MgZnO2 in P4/mmm; DFT-LDA; E_mix (ref. MgO and ZnO, both Fm-3m) -14.97 meV atom⁻¹